Computed values

| compound | space group | theory | result |
|---|---|---|---|
| TiV4O5 | P-1 | r2SCAN meta-GGA | net moment 0.00 μB/atom |
| AlB3P4 | P-43m | DFT (PBEsol) | density 2.780 g/cm³; mean distance to the nearest neighbour 2.050 Å; lattice constant a 4.784 Å; mean distance from B to its 4 nearest neighbours 2.025 Å; mean distance from Al to its 4 nearest neighbours 2.228 Å |